First-principles data

## K2LuIrO6 [Fm-3m]
DFT-r2SCAN results
sizes of spin moments (with spin-orbit coupling, Ir): 0.55 μB

## CuAu-ordered AlAs$_{2}$In [P$\bar{4}$m2], hole carriers
r²SCAN+SOC results
Seebeck coefficient at 900 K (doping 1e+18 per cm³): 641 μV/K
Seebeck coefficient at 900 K (doping 1e+19 per cm³): 445 μV/K
Seebeck coefficient at 900 K (doping 1e+20 per cm³): 262 μV/K
Seebeck coefficient at 900 K (doping 1e+21 per cm³): 121 μV/K

## Na8As2Se [C2/m]
r²SCAN+rVV10 results
energy above hull: 27 meV/atom
cohesive energy: 2.34 eV/atom
density: 2.58 g/cm³

## CrF$_{6}$Sr [C2/m]
r²SCAN+U results
energy above hull: 0.0 meV/atom
density: 4.21 g/cm³

## Cs2AgVSe4 [Fddd]
r²SCAN+rVV10 results
mean Bader basin volume (Cs): 38.4 Å³
mean Bader basin volume (Ag): 22.7 Å³
mean Bader basin volume (V): 10.7 Å³
mean Bader basin volume (Se): 38.6 Å³

## O$_{3}$SnTl$_{2}$ [Pnma], conduction-band electrons
HSE06+SOC results
Seebeck coefficient at 300 K (doping 1e+18 per cm³): -376 μV/K
Seebeck coefficient at 300 K (doping 1e+19 per cm³): -206 μV/K
Seebeck coefficient at 300 K (doping 1e+20 per cm³): -148 μV/K
Seebeck coefficient at 300 K (doping 1e+21 per cm³): -37 μV/K

## HfMoB4 [Immm]
DFT-r2SCAN results
shear modulus: 221 GPa
Young's modulus: 525 GPa

## Hf2Pt2InBi [I-42d], at 600 K
DFT-r2SCAN results
lattice thermal conductivity: 4.2 W/(m K)
isotopically pure lattice thermal conductivity: 4.2 W/(m K)
lattice thermal conductivity in 100 nm grains: 2.8 W/(m K)
lattice thermal diffusivity: 2.3 mm²/s
isochoric heat capacity: 1.87 MJ/(m³ K)
heat capacity weighted anharmonic linewidth percent of frequency: 1.1

## Ba4PdPt3Te4 [C2]
DFT-r2SCAN results
formation energy: -1.30 eV/atom

## B$_{4}$Rh$_{3}$Sc [P6$_{3}$/m]
DFT-r2SCAN results
shear modulus: 113 GPa
Young's modulus: 294 GPa
Poisson ratio: 0.30
density: 7.83 g/cm³
hydrostatic bulk modulus: 239 GPa
universal anisotropy index: 0.06

## Co$_{2}$GaRhSc$_{4}$ [R$\bar{3}$m]
DFT-r2SCAN results
field gradient Vzz (Co): -0.69 ×10²¹ V/m²
field gradient's asymmetry (Co): 0.00
quadrupole coupling size (Co): 6.98 MHz
highest NQR line (Co): 1.50 MHz
field gradient Vzz (Rh): 1.64 ×10²¹ V/m²
field gradient's asymmetry (Rh): 0.00

## Hf$_{3}$InTi [Cmcm]
DFT-r2SCAN results
resistivity times mean free path along worst axis: 35.9 ×10⁻¹⁶ Ω m²

## LiN$_{2}$O$_{6}$Rb [C2/c]
r²SCAN+SOC results
r2SCAN gap with the coupling: 3.82 eV

## AmAt$_{6}$Cs$_{2}$Li [Fm$\bar{3}$m]
r²SCAN+rVV10 results
volume: 46.2 Å³/atom

## (001) InSr$_{3}$Zn surface [Cmcm], film thickness 8.5 Å
r²SCAN+D3(BJ)-ATM+SOC results
work function: 2.93 eV

## FeGa [P4/mmm], (201) surface
DFT-r2SCAN results
work function: 4.27 eV